Calculated properties

Within r²SCAN+rVV10, cerium uranium selenide (Ce2USe4) [No. 122] is found to have a distance to the convex hull of 3 meV/atom, an atomization energy per atom of 5.63 eV per atom, a density of states at the Fermi level of 0.68 per eV per atom, a bare Sommerfeld coefficient of 11.13 mJ/(mol K²), a density ρ of 7.79 g/cm3 and an E_form (SOC) of -1.972 eV per atom.
lanthanum tungsten nitride (La4W3N10) [No. 139] was studied in r2SCAN, where its distance to the convex hull equals 63 meV/atom, its atomization energy per atom equals 6.38 eV per atom, its density of states at the Fermi level equals 0.18 per eV per atom, its bare Sommerfeld coefficient equals 7.3 mJ/(mol K²), its density ρ equals 9.06 g/cm3 and its E_form (SOC) equals -1.227 eV per atom.
Within r2SCAN, the Pt-Au-Ga compound Pt2AuGa2 [No. 127] is found to have a distance to the convex hull of 69 meV/atom, an atomization energy per atom of 4.59 eV per atom, a density of states at the Fermi level of 0.21 per eV per atom, a bare Sommerfeld coefficient of 2.45 mJ/(mol K²), a density ρ of 15.36 g/cm3 and an E_form (SOC) of -0.471 eV per atom.
Within r2SCAN, the Hf-Cu-Zn compound Hf3CuZn2 [No. 123] is found to have a distance to the convex hull of 54 meV/atom, an atomization energy per atom of 4.50 eV per atom, a density of states at the Fermi level of 0.78 per eV per atom, a bare Sommerfeld coefficient of 10.98 mJ/(mol K²), a density ρ of 11.63 g/cm3 and an E_form (SOC) of -0.177 eV per atom.
Within r2SCAN, titanium aluminum silicide (Ti6AlSi) [No. 187] is found to have a distance to the convex hull of 34 meV/atom, an atomization energy per atom of 4.93 eV per atom, a density of states at the Fermi level of 0.61 per eV per atom, a bare Sommerfeld coefficient of 11.60 mJ/(mol K²) and a density ρ of 4.44 g/cm3.
Cs2InSbI6 [No. 148] was studied in r²SCAN+rVV10, where its distance to the convex hull equals 65 meV/atom, its atomization energy per atom equals 2.56 eV per atom, its density of states at the Fermi level equals 0.004 per eV per atom, its bare Sommerfeld coefficient equals 0.09 mJ/(mol K²), its density ρ equals 4.57 g/cm3 and its E_form (SOC) equals -0.979 eV per atom.
Within r2SCAN, PbCuIrO5 [C2/c] is found to have a distance to the convex hull of 80 meV/atom, an atomization energy per atom of 4.38 eV per atom, a density of states at the Fermi level of 0.15 per eV per atom, a bare Sommerfeld coefficient of 2.88 mJ/(mol K²), a density ρ of 8.64 g/cm3 and an E_form (SOC) of -0.847 eV per atom.
Within r2SCAN, titanium iridium nitride (Ti6IrN) [No. 2] is found to have a distance to the convex hull of 52 meV/atom, an atomization energy per atom of 5.80 eV per atom, a density of states at the Fermi level of 0.65 per eV per atom, a bare Sommerfeld coefficient of 12.16 mJ/(mol K²), a density ρ of 6.90 g/cm3 and an E_form (SOC) of -0.802 eV per atom.
the Y-Cu-Sn compound YCuSn2 [No. 129] was studied in r2SCAN, where its distance to the convex hull equals 32 meV/atom, its atomization energy per atom equals 4.11 eV per atom, its density of states at the Fermi level equals 0.45 per eV per atom, its bare Sommerfeld coefficient equals 4.20 mJ/(mol K²), its density ρ equals 7.22 g/cm3 and its E_form (SOC) equals -0.479 eV per atom.
MgCu5Al2 [I41/amd] was studied in r2SCAN, where its distance to the convex hull equals 59 meV/atom, its atomization energy per atom equals 3.72 eV per atom, its density of states at the Fermi level equals 0.23 per eV per atom, its bare Sommerfeld coefficient equals 4.40 mJ/(mol K²) and its density ρ equals 6.35 g/cm3.
titanium indium antimonide (Ti12In3Sb) [No. 47] was studied in r2SCAN, where its distance to the convex hull equals 13 meV/atom, its atomization energy per atom equals 4.37 eV per atom, its density of states at the Fermi level equals 0.96 per eV per atom, its bare Sommerfeld coefficient equals 36.2 mJ/(mol K²), its density ρ equals 5.99 g/cm3 and its E_form (SOC) equals -0.247 eV per atom.
Within r2SCAN, the Ag-Zn-Ga compound Ag12Zn2Ga5 [No. 12] is found to have a distance to the convex hull of 71 meV/atom, an atomization energy per atom of 2.67 eV per atom, a density of states at the Fermi level of 0.29 per eV per atom, a bare Sommerfeld coefficient of 12.9 mJ/(mol K²) and a density ρ of 9.10 g/cm3.